Calculated properties

## Si2Se in Cmcm, temperature: 300
Boltzmann equation in the hybrid HSE06+D3 results
HSE06-BTE ⟨κ_l⟩ at 300 K: 18.67 W/(m·K)
phonon thermal conductivity κ_ph in the direction where it is lowest, from the Boltzmann equation with HSE06 at 300 K: 2.34 W/(m·K)
ratio of maximum to minimum directional lattice thermal conductivity at 300 K from the Boltzmann transport equation with HSE06: 11.48
average fractional linewidth Γ/ω at T = 300 K from the HSE06 phonon BTE: 0.70 %
relative weight of the Wigner coherence term in κ_lat at 300 K (BTE with the HSE06 hybrid functional): 0.36 %

## sapphire (alumina), temperature: 300, grain: 20
Boltzmann equation in the hybrid HSE06 results
HSE06-BTE ⟨κ_l⟩ at 300 K: 36.26 W/(m·K)
phonon thermal conductivity κ_ph in the direction where it is lowest, from the Boltzmann equation with HSE06 at 300 K: 35.09 W/(m·K)
ratio of maximum to minimum directional lattice thermal conductivity at 300 K from the Boltzmann transport equation with HSE06: 1.10
average fractional linewidth Γ/ω at T = 300 K from the HSE06 phonon BTE: 0.73 %
relative weight of the Wigner coherence term in κ_lat at 300 K (BTE with the HSE06 hybrid functional): 1.70 %
average lattice thermal conductivity at 300 K for a grain size of 20 nm (HSE06): 12.7 W/(m·K)
experiment: thermal conductivity 29 W/(m K) (99% alumina)

## SnZnAg2Te4 in I-4, temperature: 300
Boltzmann equation in the hybrid HSE06 results
HSE06-BTE ⟨κ_l⟩ at 300 K: 1.86 W/(m·K)
phonon thermal conductivity κ_ph in the direction where it is lowest, from the Boltzmann equation with HSE06 at 300 K: 1.83 W/(m·K)
ratio of maximum to minimum directional lattice thermal conductivity at 300 K from the Boltzmann transport equation with HSE06: 1.03
average fractional linewidth Γ/ω at T = 300 K from the HSE06 phonon BTE: 3.27 %
relative weight of the Wigner coherence term in κ_lat at 300 K (BTE with the HSE06 hybrid functional): 3.98 %

## BaCu2O4 in Fmmm, temperature: 300
Boltzmann equation in the hybrid HSE06 results
HSE06-BTE ⟨κ_l⟩ at 300 K: 14.32 W/(m·K)
phonon thermal conductivity κ_ph in the direction where it is lowest, from the Boltzmann equation with HSE06 at 300 K: 3.60 W/(m·K)
ratio of maximum to minimum directional lattice thermal conductivity at 300 K from the Boltzmann transport equation with HSE06: 9.65
average fractional linewidth Γ/ω at T = 300 K from the HSE06 phonon BTE: 1.56 %
relative weight of the Wigner coherence term in κ_lat at 300 K (BTE with the HSE06 hybrid functional): 2.57 %